Computed values

Q: What does r²SCAN give for half-Heusler MgLiAs?
A: The 11 component of the elastic stiffness tensor in Voigt notation is 103 GPa, the 12 component of the elastic stiffness tensor in Voigt notation is 24.4 GPa and the 44 component of the elastic stiffness tensor in Voigt notation is 42.0 GPa.

Task: estimate the r²SCAN result for Li2TiGeO5 in P4/nmm.
Answer: 11 component of the elastic stiffness tensor in Voigt notation 225 GPa, 12 component of the elastic stiffness tensor in Voigt notation 73.9 GPa, 13 component of the elastic stiffness tensor in Voigt notation 77.3 GPa, 33 component of the elastic stiffness tensor in Voigt notation 100 GPa, 44 component of the elastic stiffness tensor in Voigt notation 66.5 GPa and 66 component of the elastic stiffness tensor in Voigt notation 65.7 GPa

Task: estimate the r2SCAN+rVV10 result for triclinic C$_{9}$H$_{9}$Br$_{3}$N$_{2}$O$_{3}$ in P-1.
Answer: 44 component of the elastic stiffness tensor in Voigt notation 9.0 GPa, 55 component of the elastic stiffness tensor in Voigt notation 9.3 GPa, 66 component of the elastic stiffness tensor in Voigt notation 13.6 GPa, 14 component of the elastic stiffness tensor in Voigt notation 2.3 GPa, 15 component of the elastic stiffness tensor in Voigt notation -10.2 GPa and 16 component of the elastic stiffness tensor in Voigt notation 7.1 GPa

Q: What does r²SCAN give for tetragonal In$_{3}$CuRh$_{4}$ in P4/mmm?
A: The 11 component of the elastic stiffness tensor in Voigt notation is 293 GPa, the 12 component of the elastic stiffness tensor in Voigt notation is 93.8 GPa, the 13 component of the elastic stiffness tensor in Voigt notation is 148 GPa, the 33 component of the elastic stiffness tensor in Voigt notation is 242 GPa, the 44 component of the elastic stiffness tensor in Voigt notation is 99.0 GPa and the 66 component of the elastic stiffness tensor in Voigt notation is 42.2 GPa.

Q: What does r²SCAN give for Zr4Co3Ni in Pmm2?
A: The 11 component of the elastic stiffness tensor in Voigt notation is 170 GPa, the 12 component of the elastic stiffness tensor in Voigt notation is 89.7 GPa, the 13 component of the elastic stiffness tensor in Voigt notation is 108 GPa, the 22 component of the elastic stiffness tensor in Voigt notation is 184 GPa, the 23 component of the elastic stiffness tensor in Voigt notation is 128 GPa and the 33 component of the elastic stiffness tensor in Voigt notation is 200 GPa.

Q: What does r²SCAN give for orthorhombic Nb$_{2}$O$_{5}$ in P2$_{1}$2$_{1}$2$_{1}$?
A: The 44 component of the elastic stiffness tensor in Voigt notation is 49.7 GPa, the 55 component of the elastic stiffness tensor in Voigt notation is 51.0 GPa and the 66 component of the elastic stiffness tensor in Voigt notation is 24.3 GPa.

Q: What does r2SCAN+rVV10 give for monoclinic RuC$_{3}$O$_{3}$Br$_{2}$ in C2/m?
A: The 46 component of the elastic stiffness tensor in Voigt notation is 0.1 GPa.

Task: estimate the r²SCAN result for orthorhombic Er$_{2}$SrS$_{4}$ in Pnma.
Answer: 44 component of the elastic stiffness tensor in Voigt notation 44.1 GPa, 55 component of the elastic stiffness tensor in Voigt notation 29.0 GPa and 66 component of the elastic stiffness tensor in Voigt notation 33.6 GPa

Task: estimate the r²SCAN result for monoclinic Sc$_{6}$As$_{2}$S in C2/m.
Answer: 46 component of the elastic stiffness tensor in Voigt notation -7.7 GPa

Task: estimate the r²SCAN result for Fe2Se3 in C2/m.
Answer: 44 component of the elastic stiffness tensor in Voigt notation 29.7 GPa, 55 component of the elastic stiffness tensor in Voigt notation 29.2 GPa, 66 component of the elastic stiffness tensor in Voigt notation 22.9 GPa, 15 component of the elastic stiffness tensor in Voigt notation 3.6 GPa, 25 component of the elastic stiffness tensor in Voigt notation -4.9 GPa and 35 component of the elastic stiffness tensor in Voigt notation 2.3 GPa

Task: estimate the r²SCAN result for tetragonal AlCuGeS$_{4}$ in I-4.
Answer: 11 component of the elastic stiffness tensor in Voigt notation 74.4 GPa, 12 component of the elastic stiffness tensor in Voigt notation 28.0 GPa, 13 component of the elastic stiffness tensor in Voigt notation 44.7 GPa, 33 component of the elastic stiffness tensor in Voigt notation 85.0 GPa, 44 component of the elastic stiffness tensor in Voigt notation 45.3 GPa and 66 component of the elastic stiffness tensor in Voigt notation 36.7 GPa

Q: What does r²SCAN give for Cu3Mo2O9 in Pnma?
A: The 11 component of the elastic stiffness tensor in Voigt notation is 64.9 GPa, the 12 component of the elastic stiffness tensor in Voigt notation is 45.5 GPa, the 13 component of the elastic stiffness tensor in Voigt notation is 23.9 GPa, the 22 component of the elastic stiffness tensor in Voigt notation is 209 GPa, the 23 component of the elastic stiffness tensor in Voigt notation is 48.1 GPa and the 33 component of the elastic stiffness tensor in Voigt notation is 80.3 GPa.

Q: What does r2SCAN+rVV10 give for triclinic C$_{18}$H$_{14}$N$_{4}$ in P-1?
A: The 45 component of the elastic stiffness tensor in Voigt notation is 3.5 GPa, the 46 component of the elastic stiffness tensor in Voigt notation is 2.0 GPa and the 56 component of the elastic stiffness tensor in Voigt notation is 7.6 GPa.

Task: estimate the r²SCAN result for tetragonal Ag$_{4}$Y$_{3}$Sr in P4/mmm.
Answer: 11 component of the elastic stiffness tensor in Voigt notation 95.5 GPa, 12 component of the elastic stiffness tensor in Voigt notation 37.6 GPa, 13 component of the elastic stiffness tensor in Voigt notation 45.5 GPa, 33 component of the elastic stiffness tensor in Voigt notation 86.8 GPa, 44 component of the elastic stiffness tensor in Voigt notation 26.2 GPa and 66 component of the elastic stiffness tensor in Voigt notation 22.0 GPa

Task: estimate the r2SCAN+rVV10 result for triclinic Na$_{5}$H$_{29}$I$_{2}$O$_{24}$ in P-1.
Answer: 45 component of the elastic stiffness tensor in Voigt notation 1.2 GPa, 46 component of the elastic stiffness tensor in Voigt notation -1.8 GPa and 56 component of the elastic stiffness tensor in Voigt notation -1.1 GPa

Task: estimate the r²SCAN result for TiNi2B4 in Immm.
Answer: 44 component of the elastic stiffness tensor in Voigt notation 158 GPa, 55 component of the elastic stiffness tensor in Voigt notation 159 GPa and 66 component of the elastic stiffness tensor in Voigt notation 148 GPa